orthorhombic Bi1 P1 S4 in Ibca, orthorhombic by LAK -> unit cell volume (Z = 16) 2500 Å³, volume per atom 26.04 Å³
tetragonal Pd1 Pt1 Si4 in P4/mmm, tetragonal by r2SCAN -> unit cell volume (6 atoms) 95.88 Å³
tetragonal Al8 Cu4 U1 in I4/mmm, tetragonal by PBEsol -> unit cell volume (26 atoms) 386.9 Å³, volume per atom 14.88 Å³
LiMgPdSn-type FeCoRuSi by r2SCAN -> unit cell volume 190.6 Å³, number of atoms in the cell 16
FeSbO4 in P2/c by r²SCAN+U -> unit cell volume 148.8 Å³, number of atoms in the cell 12, volume per atom 12.40 Å³
YMoN2 in R-3m by PET-OMAD-S (machine-learned potential) -> unit cell volume (hexagonal axes) 138.2 Å³, number of formula units Z 3, volume per atom 11.51 Å³
triclinic Br3 Ge1 Li1 in P1, triclinic by r²SCAN+rVV10 -> unit cell volume (5 atoms) 134.6 Å³
InGaP2 in Cm by HSE06 -> unit cell volume 367.4 Å³, number of formula units Z 4, volume per atom 22.96 Å³